First-principles data

Ti₇Ga₂O₆ in C2/m, #12; DFT (r2SCAN); electron phonon coupling lambda 0.38; three lowest branches share of lambda 23 %; superconducting temperature 0.29 K; superconducting temperature anisotropic 0.32 K; superconducting temperature by McMillan's formula 0.34 K; superconducting temperature by Allen and Dynes formula 0.35 K
Ga₂Nb₃TiC₂ in P3m1, #156; DFT (r2SCAN); electron phonon coupling lambda 0.34; three lowest branches share of lambda 20 %; superconducting temperature 0.00 K; superconducting temperature anisotropic 0.16 K; Sommerfeld coefficient with phonon enhancement 9.0 mJ/(K² mol of formula units); states of both spins at Fermi level 0.36 per eV per atom
B32 InNa; DFT (r2SCAN); electron phonon coupling lambda 0.22; three lowest branches share of lambda 46 %; superconducting temperature 0.00 K; superconducting temperature anisotropic 0.00 K; Sommerfeld coefficient with phonon enhancement 0.92 mJ/(K² mol of formula units); states of both spins at Fermi level 0.16 per eV per atom
Hg₃Sr in P6₃/mmc, #194; DFT (r2SCAN); electron phonon coupling lambda 0.98; three lowest branches share of lambda 39 %; superconducting temperature 2.5 K; superconducting temperature anisotropic 2.6 K; superconducting temperature by McMillan's formula 2.7 K; superconducting temperature by Allen and Dynes formula 2.8 K
SrRu2B2 in I4/mmm; DFT (r2SCAN); electron phonon coupling lambda 0.37; three lowest branches share of lambda 28 %; superconducting temperature 0.17 K; superconducting temperature anisotropic 0.23 K; superconducting temperature by McMillan's formula 0.21 K; superconducting temperature by Allen and Dynes formula 0.21 K
TaW in Cm; PBEsol + SOC; electron phonon coupling lambda 0.30; three lowest branches share of lambda 22 %; superconducting temperature 0.00 K; superconducting temperature anisotropic 0.00 K; Sommerfeld coefficient with phonon enhancement 3.8 mJ/(K² mol of formula units); states of both spins at Fermi level 0.63 per eV per atom